First-principles data

zinc-blende AlP (F-43m); PBE+D3(BJ); unit cell volume 162.3 Å³; number of atoms in the cell 8; volume per atom 20.29 Å³
GaAlTe3 (Cc, No. 9); r²SCAN; unit cell volume 650.7 Å³; number of formula units Z 4
ScGeTe3 (P-31m, No. 162); r²SCAN+D3(BJ); unit cell volume 310.7 Å³; number of atoms in the cell 10
HfCo6Ge4Si2 (P-6m2, No. 187); AM05; unit cell volume 159.8 Å³; number of atoms in the cell 13; volume per atom 12.29 Å³
ScZr2Br2Cl5 (P1, No. 1); r²SCAN+rVV10; unit cell volume 510.2 Å³; number of atoms in the cell 20
BaPbBr4 (P4/mmm, No. 123); r²SCAN+rVV10; unit cell volume 209.9 Å³; number of formula units Z 1
TiTa4Fe6Sb5 (P1); r²SCAN; unit cell volume (Z = 1) 264.6 Å³
UPt2Ge2 (P4/nmm, No. 129); PBEsol; unit cell volume 180.5 Å³; number of formula units Z 2; volume per atom 18.05 Å³